Y4Ru3In (space group P4/mmm) | PET-OMat-S (machine-learned potential) | unit cell volume 170.8 Å³ | number of formula units Z 1 | volume per atom 21.35 Å³
rhombohedral Nb3CN2 (space group R32, no. 155) | DFT-LDA | unit cell volume (hexagonal axes, 18 atoms) 192.1 Å³ | volume per atom 10.67 Å³
Sb4Se3Te3 (space group Pm) | PBE+D3(BJ) | unit cell volume (20 atoms) 589.7 Å³
tetragonal RbScRu2O6 (space group I-42m, no. 121) | MACE-MPA-0 (machine-learned potential) | unit cell volume 240.1 Å³ | number of formula units Z 2